{"compound": "O1-NiO2", "space_group": "P-3m1, #164", "system": "electrons", "method": "r²SCAN+U with spin–orbit coupling", "remark": "The undoped crystal's own electrons and holes change the coefficient by 10 μV/K or more up to 10¹⁸ per cm³ at 900 K, and the second set's often at heavier doping and lower temperature too. Those values hang on the gap, and on giving electrons and holes the same relaxation time. HSE06 gives these bands a gap of 2.48 eV", "thermopower S with 1e+18 carriers/cm³ at 300 K [uV/K]": -633, "thermopower S with 1e+19 carriers/cm³ at 300 K [uV/K]": -436, "thermopower S with 1e+20 carriers/cm³ at 300 K [uV/K]": -243, "thermopower S with 1e+21 carriers/cm³ at 300 K [uV/K]": -89}
{"compound": "Bi2(SO4)3", "space_group": "C2/c, #15", "system": "(20-1) facet", "method": "band alignment in G0W0 (on r²SCAN's bands)", "E_vac − E_VBM (G0W0, lowest-energy surface) [eV]": 10.04, "surface electron affinity from one-shot GW [eV]": 2.95}